Simulation summary

At the r2SCAN meta-GGA level, a (10-10) slab of Mn2Fe(CN)6 in P-31m (2 N termination above Mn) shows an empty surface states below conduction bottom of 0.11 eV and a tensile surface stress averaged over directions of -0.2 N/m.

At the r2SCAN meta-GGA level, a (100) slab of ZnBe2S3 in Fdd2 (S termination above ZnBe2S) shows an empty surface states below conduction bottom of 0.14 eV and a tensile surface stress averaged over directions of 0.4 N/m.

According to r2SCAN meta-GGA, a (11-22) slab of BaPdWO6 in P312 (a half-occupied layer of O termination above O, a half-occupied layer of O and BaPdW) has an empty surface states below conduction bottom of 1.25 eV and a tensile surface stress averaged over directions of 0.3 N/m.